First-principles data

formula & space group & method & total magnetic moment per atom [μB per atom] \\
\hline
Ga2TiS5 & P2/c, #13 & r2SCAN+rVV10 & 0.00 \\
Bi2P3N7 & P-421m & DFT-r2SCAN & 0.00 \\
RbNaZn3O4 & Cm & DFT-r2SCAN & 0.00 \\
Mn3Co3Ga2 & R3m, #160 & DFT-r2SCAN & 0.77 \\